First-principles data

| Compound | Symmetry | Case | Theory | Computed energy band gap [eV] |
|---|---|---|---|---|
| rhombohedral HgZnSe2 | R3m, #160 | - | hybrid DFT (HSE06) | 0.8 |
| InGaAt6 | C2 | - | B1WC | 1.4 |
| rhombohedral Li2CaAg2P2 | R-3m, #166 | (10-11)-oriented surface, 7.3 Å thick | HSE12 | 1.2 |
| hexagonal CoV3S8 | P63mc, #186 | - | DFT (r2SCAN) | 0.0 |
| orthorhombic Be4H7Cl | Pmn21, #31 | - | DFT (r2SCAN) | 6.4 |
| orthorhombic NaNiPuSe3 | Cmcm, #63 | - | hybrid DFT (HSE06) | 0.1 |
| K4NaPa3Se8 | R-3m | - | r²SCAN+rVV10 | 0.0 |
| triclinic C16H16N2S4 | P-1, #2 | under 2 GPa | rVV10 | 1.5 |